Calculated properties

CuCd15Se16 [Im-3m]
functional: B3LYP
unit cell volume: 1530 Å³
number of formula units Z: 2